First-principles data

cubic RuAl(100) deposited on cubic CsPbCl3(100), coincidence cell 3; r2SCAN+rVV10 (remark: this method failed a lab check: work of separation); interfacial work of separation: 1.46 J m⁻²
P-3m1 Sm2O2S(0001) on R-3m Ba3Nb2O8(0001); r2SCAN+rVV10; interfacial work of separation: 0.649 J m⁻²; smallest cross-interface atomic separation: 2.36 angstrom; interface dipole Δ: 2.33 eV